First-principles data

compound; symmetry; system; theory; result; experiment
triclinic C10H10F2S2; P-1; -; r2SCAN+rVV10; "number of 2p electrons per fluorine atom in filled states 5.3; F 2p-band center vs. VBM (occupied states) -6.53 eV"; -
rhombohedral AgCoTe2; R-3m; -; r2SCAN+rVV10; "shear modulus μ 14.3 GPa; Young's modulus 39.8 GPa; Poisson's ratio 0.40; volumetric mass density 7.18 g/cc; K 59.1 GPa; elastic anisotropy (universal index) 13"; -
monoclinic Mg7Al22O40; Cm; -; derived from r2SCAN and from diffusion Monte Carlo on cohesion (with LDA's fixed nodes); cohesive energy density (CED) from diffusion quantum Monte Carlo 0.659 eV/Å³; -
tetragonal Hf9Pd11; I4/m; at 4 GPa; DFT-PBEsol; average DOS within approximately ±0.4 eV of the Fermi level 0.717 states/eV per atom; -
Gd2Te3; Pnma; -; r2SCAN+rVV10; "E_hull 0.0 meV per atom; E_coh 4.87 eV per atom; volumetric mass density 7.53 g/cc; formation energy with SOC -1.640 eV per atom"; density 7.7 g/cm³ (orthorhombic, 298 K)
trigonal SrMgIrO6; P312; -; DFT-r2SCAN; average volume per atom 13.8 A^3/atom; -
tetragonal CoNi15; P4/mmm; -; r2SCAN + spin-orbit coupling; magnetization due to electron spin 0.92 T; -
monoclinic Ca2ZrTiO6; P21/c; -; DFT-r2SCAN; bulk elastic modulus 176 GPa; -
triclinic Fe8SiO3(PO4)(P2O7)3; P1; -; r2SCAN+U; bulk elastic modulus 126 GPa; -
tetragonal La4Y4Sc; I4/mmm; -; DFT-r2SCAN; "E_hull 62 meV per atom; E_coh 3.96 eV per atom; volumetric mass density 5.11 g/cc"; -
monoclinic FePSe; P21/c; -; r2SCAN + spin-orbit coupling; "spin-orbit-induced spin splitting in the valence band 0.00 meV; valence-band spin-splitting constant 0.00 eV Å; energy separation of the spin-split conduction bands 0.00 meV; spin-splitting coefficient αCB 0.00 eV Å"; -
1T-SnSe2; P-3m1; temperature: 300, bands: hse06, carriers: electrons, doping: 19; strained cells' stresses (r2SCAN+rVV10); P-wave modulus (AMSET input) 59 GPa; -